Ti6GeC3 in P2_1/m, no. 11 by r2SCAN meta-GGA → DOS at the Fermi level 0.58 per eV per atom
YAg2Ga2 in I4/mmm by r2SCAN meta-GGA → real part of the dielectric constant at a wavelength of 633 nm -7.2, imaginary dielectric function ε_2(633 nm) 9.4
MoSe1.5S0.5 in P6_3/mmc, no. 194, disordered solid solution by r2SCAN+rVV10 → mixing energy per atom (ΔE_mix) 1.4 meV atom⁻¹, interaction parameter Ω 0.011 eV per shared site, crystal density 6.36 g/cc, relative excess volume V^E/V_Vegard 0.4 %
Mn8VHf3 in P3m1, no. 156 by r2SCAN meta-GGA → fractional change in magnetic moment per fractional change in volume 1.42, bulk modulus 87.8 GPa